Simulation summary

r²SCAN run on yttrium titanium boride YTiB4 (No. 191) finished: E_above_hull = 28 meV atom⁻¹, cohesive energy (E_coh) = 6.44 eV/atom, total DOS at the Fermi energy = 0.24 per eV per atom, unrenormalised electronic heat capacity coefficient = 3.42 mJ/(mol K²), mass density = 4.90 g/cc
r²SCAN run on La-Co-Zn compound La4CoZn (No. 216) finished: E_above_hull = 41 meV atom⁻¹, cohesive energy (E_coh) = 3.76 eV/atom, total DOS at the Fermi energy = 0.84 per eV per atom, unrenormalised electronic heat capacity coefficient = 11.82 mJ/(mol K²), mass density = 6.81 g/cc
r²SCAN run on lead osmium oxide PbOsO3 (No. 227) finished: E_above_hull = 71 meV atom⁻¹, cohesive energy (E_coh) = 5.02 eV/atom, total DOS at the Fermi energy = 0.47 per eV per atom, unrenormalised electronic heat capacity coefficient = 5.50 mJ/(mol K²), mass density = 10.7 g/cc, SOC-corrected formation energy = -1.098 eV/atom
r²SCAN run on HfZr3Ge2C2 (P3m1) finished: E_above_hull = 64 meV atom⁻¹, cohesive energy (E_coh) = 6.70 eV/atom, total DOS at the Fermi energy = 0.38 per eV per atom, unrenormalised electronic heat capacity coefficient = 7.12 mJ/(mol K²), mass density = 7.88 g/cc, SOC-corrected formation energy = -0.899 eV/atom
r²SCAN run on Sc3RuC4 (Immm) finished: E_above_hull = 0.0 meV atom⁻¹, cohesive energy (E_coh) = 6.69 eV/atom, total DOS at the Fermi energy = 0.32 per eV per atom, unrenormalised electronic heat capacity coefficient = 6.08 mJ/(mol K²), mass density = 5.12 g/cc
r²SCAN run on copper manganese nitride CuMn10N8 (No. 12) finished: E_above_hull = 80 meV atom⁻¹, cohesive energy (E_coh) = 4.40 eV/atom, total DOS at the Fermi energy = 0.24 per eV per atom, unrenormalised electronic heat capacity coefficient = 10.6 mJ/(mol K²), mass density = 6.12 g/cc
r²SCAN run on La2RhIr3 (R-3m) finished: E_above_hull = 0.0 meV atom⁻¹, cohesive energy (E_coh) = 6.55 eV/atom, total DOS at the Fermi energy = 0.36 per eV per atom, unrenormalised electronic heat capacity coefficient = 5.10 mJ/(mol K²), mass density = 13.99 g/cc, SOC-corrected formation energy = -0.769 eV/atom
r²SCAN run on Nb-Mo-Co compound Nb3MoCo2 (No. 42) finished: E_above_hull = 85 meV atom⁻¹, cohesive energy (E_coh) = 5.77 eV/atom, total DOS at the Fermi energy = 0.80 per eV per atom, unrenormalised electronic heat capacity coefficient = 11.28 mJ/(mol K²), mass density = 9.10 g/cc